First-principles data

r2SCAN+rVV10 and r2SCAN predicts that WMo3S8 (P-6m2) has a maximum thickness-shear electromechanical coupling coefficient k² of 0.0 %, a maximum e31,f of a clamped film of 0.06 C m⁻² and a largest energy harvesting figure of merit e31,f²/ε of 0 GPa.
r2SCAN gives Sr4Mg3F14 (P-62m, no. 189) a maximum thickness-shear electromechanical coupling coefficient k² of 10.8 %, a maximum e31,f of a clamped film of 0.93 C m⁻² and a largest energy harvesting figure of merit e31,f²/ε of 8.3 GPa.
r2SCAN+rVV10 and r2SCAN predicts that CdZnSe2 (P3m1, no. 156) has a maximum thickness-shear electromechanical coupling coefficient k² of 2.7 %, a maximum e31,f of a clamped film of 0.29 C m⁻² and a largest energy harvesting figure of merit e31,f²/ε of 1.0 GPa.
r2SCAN gives Ba3(BO3)(PO4) (P63mc, no. 186) a maximum thickness-shear electromechanical coupling coefficient k² of 0.0 %, a maximum e31,f of a clamped film of 0.13 C m⁻² and a largest energy harvesting figure of merit e31,f²/ε of 0.2 GPa.
r2SCAN predicts that Zn4TeSe2S (I-42m, no. 121) has a maximum thickness-shear electromechanical coupling coefficient k² of 0.0 %, a maximum e31,f of a clamped film of 0.02 C m⁻² and a largest energy harvesting figure of merit e31,f²/ε of 0 GPa.
r2SCAN gives Ag3PdF7 (Cm, no. 8) a maximum thickness-shear electromechanical coupling coefficient k² of 17.8 %, a maximum e31,f of a clamped film of 0.96 C m⁻² and a largest energy harvesting figure of merit e31,f²/ε of 9.4 GPa.